DFT results

compound, symmetry, case, functional, vacancy formation energy of the most electronegative element [eV], total magnetic moment change ΔM upon vacancy formation [Bohr magnetons]
orthorhombic ordered Zr0.25Ti0.75N, #65, neutral nitrogen vacancy defect, r²SCAN, 2.98, 0.00